| Formula | Space group | Functional | Result |
|---|---|---|---|
| orthorhombic Ti2Si5 | No. 59 | r²SCAN | unit cell volume 201.9 Å³; number of formula units Z 2; volume per atom 14.42 Å³ |
| monoclinic Au4AgHf | No. 12 | r²SCAN | unit cell volume (12 atoms) 216.1 Å³; volume per atom 18.01 Å³ |
| CuAl2AsSe2 | I-4m2 | r²SCAN | unit cell volume 264.4 Å³; number of formula units Z 2 |
| monoclinic HgNO2 | No. 14 | r2SCAN+rVV10 | unit cell volume (16 atoms) 257.3 Å³ |